Calculated properties

Calculations on rhombohedral Mn2MoN [R-3m] with PBEsol (remark: not the ground state) yield a conventional cell volume (hexagonal axes, 12 atoms) of 128.8 Å³ and a volume per atom of 10.73 Å³.
Calculations on Ag2HOCl [P4mm] with HSE06+D3(BJ) yield a conventional cell volume (Z = 1) of 73.58 Å³.
With r2SCAN, we obtain for cubic silver iodide (AgI) [Fm-3m] a conventional cell volume (Z = 4) of 229.5 Å³.
Calculations on monoclinic Sc2Sb2Se3Te3 [Cm] with PBE+D3(BJ) yield a conventional cell volume of 522.0 Å³, a number of atoms in the cell of 20 and a volume per atom of 26.10 Å³.
With r2SCAN+rVV10, we obtain for monoclinic C5H8NO3PS [P21/c] a conventional cell volume of 758.5 Å³ and a number of formula units Z of 4.
Calculations on cubic Rb2InGaF6 [Fm-3m] with r2SCAN yield a conventional cell volume of 715.6 Å³ and a number of atoms in the cell of 40.
Calculations on tetragonal Ti2SiC [P4/mmm] with MS-B86bl yield a conventional cell volume of 53.62 Å³, a number of atoms in the cell of 4 and a volume per atom of 13.41 Å³.
With PBE, we obtain for rhombohedral ScAlN2 [R-3m] a conventional cell volume (hexagonal axes) of 119.9 Å³, a number of formula units Z of 3 and a volume per atom of 9.989 Å³.